DFT results

| formula | symmetry | case | functional | remark | result | experimental value |
|---|---|---|---|---|---|---|
| NbMo₅PtAl | Pmm2, orthorhombic | - | optB88-vdW | - | density of states within about 0.2 eV of the Fermi level 0.917 states/eV per atom | - |
| Ag2BeGeS4 | I-4 | Li on Be's site | r2SCAN with HSE06 band edges | - | unpaired electrons (charge 0) 1; unpaired electrons (charge -1) 0.00 | - |
| Li₂CuSb | F4̄3m, cubic | - | r2SCAN | - | shear modulus 39.4 GPa; Young's modulus 96.2 GPa; Poisson ratio 0.22; density 5.30 g/cm³; hydrostatic bulk modulus 57.3 GPa; universal anisotropy index 2.2 | - |
| alpha-Fe₂O₃ | - | - | B3LYP | - | bulk modulus 203 GPa | bulk modulus 206.6 GPa (corundum) |
| Bi₂In₂Te₅ | P3̄m1, trigonal | (101̄0) face, terminated by Te (out of BiTe₂), with BiTe (out of BiTe₂) and In₂Te beneath | r2SCAN+rVV10 | - | tensile surface stress averaged over directions 0.4 N/m | - |
| Ag16Hg8Ge7ReO32 | P1 | - | r2SCAN | - | formation energy -0.8 eV per atom | - |
| Rh₄Zn₃Sb | I4/mmm, tetragonal | (100) face, t_film = 6.5 Å | PBEsol | - | work function 4.8 eV | - |
| Ca3Ge2P4 | P21/c | - | r2SCAN | - | mean Bader charge (Ca) 1.47 e; mean Bader charge (Ge) 0.53 e; mean Bader charge (P) -1.36 e | - |
| Zr₄Co₄Si₇ | I4/mmm, tetragonal | (301) face, spin-restricted | r2SCAN | - | surface energy 2.2 J/m² | - |
| Mg₂ZnN₂ | C2/m, monoclinic | - | r2SCAN | - | elastic constant (C44) 35.6 GPa; elastic constant (C55) 39.3 GPa; elastic constant (C66) 65.2 GPa; elastic constant (C15) 5.0 GPa; elastic constant (C25) -6.5 GPa; elastic constant (C35) 15.0 GPa | - |
| Cu₄Au₅Al | P4/mmm, tetragonal | - | r2SCAN | - | reflectance (450 nm) 54 %; reflectance (550 nm) 72 %; reflectance (633 nm) 81 %; reflectance (650 nm) 83 % | - |
| amorphous In₀.₇₉Zn₀.₁₁Zr₀.₁O₁.₅ | - | - | r2SCAN with HSE06's shift | a learned potential made the glass | refractive index at 633 nm 2.121 | - |
| YSc₂Al | P4/mmm, tetragonal | - | r2SCAN | - | net magnetic moment 0.4 μB per atom | - |
| LaCu4Al | Cmmm | - | r2SCAN | - | interband ε2 (3 eV) 9.9; interband ε2 (5 eV) 8.6 | - |
| YPS | Pnma, orthorhombic | - | HSE06+SOC | - | undoped Seebeck coefficient (a, 600 K) -668 μV/K; undoped Seebeck coefficient (a, 900 K) -500 μV/K; undoped Seebeck coefficient (b, 600 K) -171 μV/K; undoped Seebeck coefficient (b, 900 K) -136 μV/K; undoped Seebeck coefficient (c, 600 K) 675 μV/K; undoped Seebeck coefficient (c, 900 K) 291 μV/K | - |
| Mg2SiO4 | Cmc21 | - | PBEsol | - | lowest optical phonon at the zone centre (negative if imaginary) 99.16 cm⁻¹; mean electronic relative permittivity 3.324; long-wavelength refractive index (mean over directions) 1.823 | Mg2SiO4 (olivine): refractive index 1.65 (at 589 nm, mean index) |
| Li₄CaBi₂ | R3̄m, rhombohedral | - | PBEsol | - | mean electron effective mass 0.32 electron masses | - |
| CTe₈S₇O₃₂ | P1, triclinic | - | HSE06 | - | volume 15 Å³ per atom | - |
| NaBiSn₂O₆ | Imm2, orthorhombic | - | LDA | doubtful: it includes the strain energy of another functional's geometry | formation energy -1.9 eV per atom | - |
| C₂₀H₁₂Cl₄N₂ | P2₁/c, monoclinic | - | r2SCAN+rVV10 | - | field gradient Vzz (N) -9.76 ×10²¹ V/m²; field gradient's asymmetry (N) 0.29; quadrupole coupling size (N) 4.82 MHz; highest NQR line (N) 3.96 MHz | - |
| Ba₂Cu₂Cd₂S₅ | C2/m, monoclinic | - | r2SCAN | - | nearest neighbours (Cu–S) 2.28 Å; nearest neighbours (Cd–S) 2.53 Å; nearest neighbours (Ba–S) 3.18 Å | - |
| YAlSe3 | Cmc21 | at 600 K | r2SCAN+rVV10 | - | cubic forces at classical thermal displacements percent of harmonic 27; four phonon percent of heat carrying phonons scattering 16; tunnelling percent of conductivity 7 | - |
| scheelite-type ZrGeO₄ | - | missing O atom, in the growth environment that most promotes this defect | r2SCAN with HSE06 band edges | further charges may be stable | formation energy with Fermi level in mid gap 1.49 eV | - |
| LaAlO₃ | I4/mcm, tetragonal | - | r2SCAN | - | net magnetic moment 0.0 μB per atom | - |
| amorphous Al₀.₄₂Si₀.₂₇B₀.₁₈P₀.₁₃O₁.₇₇ | - | - | r2SCAN with HSE06's shift | a learned potential made the glass | calculated Tauc gap 6.824 eV; refractive index at 633 nm 1.518 | - |
| Ag2MnGeS4 | I-4 | - | HSE06, on the structure from r2SCAN, of the electrons alone, at long wavelengths | - | birefringence 0.032; refractive index 2.391 | - |
| NaIn₂NpBr₆ | R3, rhombohedral | - | r2SCAN+rVV10 | - | nearest neighbours (Np–Br) 2.87 Å; nearest neighbours (Na–Br) 2.88 Å; nearest neighbours (In–Br) 3.28 Å | - |
| C₂₄H₂₀BCs | I4̄2m, tetragonal | - | r2SCAN+rVV10 | - | mean electron effective mass 3.60 electron masses | - |
| Ta₂Nb₅Ni₆ | R3̄m, rhombohedral | - | r2SCAN | metallic, and in good metals electrons carry most of the heat | bulk over shear modulus 2.30; longitudinal sound speed 5.70 km/s; transverse sound speed 2.99 km/s; mean sound speed 3.35 km/s; Debye temperature 411 K; minimum lattice thermal conductivity 1.1 W/(m K) | - |
| NbNiAs₂ | Pnma, orthorhombic | - | r2SCAN | - | colour CIELAB (L*) 74; colour CIELAB (a*) 1; colour CIELAB (b*) 3; colour CIELAB (C*) 3 | - |
| Al4Se3S3 | P1 | - | SOGGA | - | hole mass (harmonic mean over directions) 1.023 m_e; highest zone-centre vibration of the computed cell 438.1 cm⁻¹; energy of mixing from Al2Se3 and Al2S3 in the Cc structure 5.941 meV/atom | - |
| GaPbIO6 | P312 | +0.5% biaxial strain in the (0001) plane | PBEsol | - | volume 14 Å³ per atom | - |